Calculated properties

Crystal, Symmetry, Functional, Result
Ba₂Sr₆IrPd, "Fm-3m, no. 225", DFT (r2SCAN), "sizes of spin moments (with spin-orbit coupling, Ba) 0.16 μB; net spin moment (with spin-orbit coupling) 1.33 μB per formula unit"
K₄PaU₃O₁₂, "Im-3m, no. 229", r2SCAN+U, "sizes of spin moments (with spin-orbit coupling, U) 0.86 μB"